Calculated properties

[HSE06] K2MoO3S in P-1, F_S, 1/4 substitution: substitution energy = -1.57 eV
[PET-OMat-S (machine-learned potential)] SrCa2YPt in P2/m, K_Sr, 1/6 substitution: substitution energy = 0.36 eV
[rVV10] RhCo3Sb12 in R-3, As_Sb (next to 1 Co, 1 Rh and 2 Sb), 1/24 substitution (remark: doubtful: it includes the strain energy of another functional's geometry): substitution energy = 0.05 eV
[LDA] MoIr3 in P63/mmc, Ag substituting for Ir, 1 in 18 (remark: doubtful: it includes the strain energy of another functional's geometry): substitution energy = 2.13 eV
[r2SCAN] LaSbP2 in Cm, Ca_La, 1/9 substitution: substitution energy = 1.51 eV
[HSE06] FeSi-type PdAl, Ge_Pd, 1/16 substitution (remark: doubtful): substitution energy = 2.69 eV
[SOGGA] ordered Ta0.25Nb0.75Fe2 in R3m, Co_Fe (site 2 of 4), 1/32 substitution (remark: doubtful: it includes the strain energy of another functional's geometry): substitution energy = 0.04 eV
[optPBE-vdW] Hf4AlP in I422, Ti_Hf, 1/16 substitution (remark: doubtful: it includes the strain energy of another functional's geometry): substitution energy = 0.22 eV
[PET-OMat-S (machine-learned potential)] MgCd2SeTe2 in Imm2, Al_Cd (next to 2 Se and 2 Te), 1/10 substitution: substitution energy = 0.27 eV
[PBEsol] Cd4Hg3S5Se2 in Cm, P_S (site 4 of 5), 1/15 substitution: substitution energy = 1.46 eV
[PET-OMAD-S (machine-learned potential)] TaSiC2 in P-4m2, Nb substituting for Ta, 1 in 8: substitution energy = 0.15 eV
[PET-MAD-S 1.6 (machine-learned potential)] CaMg2Ir in Cmcm, Pb substituting for Mg, 1 in 16: substitution energy = -0.14 eV
[vdW-DF2] ordered Si0.5Ge0.25Sn0.25 in R3m, Bi_Sn (site 1 of 2), 1/8 substitution (remark: doubtful: it includes the strain energy of another functional's geometry): substitution energy = 1.16 eV
[MACE-MPA-0 (machine-learned potential)] Co2HfSi2 in I4/mmm, Ti_Hf, 1/5 substitution: substitution energy = 0.56 eV
[LDA] arsenic tritelluride in P-1, Si_As, 1/14 substitution (remark: doubtful: it includes the strain energy of another functional's geometry): substitution energy = 0.36 eV
[BLYP] Ti3Pd4 in R-3, Cu substituting for Pd (8-fold site), 1 in 16 (remark: doubtful: it includes the strain energy of another functional's geometry): substitution energy = 0.81 eV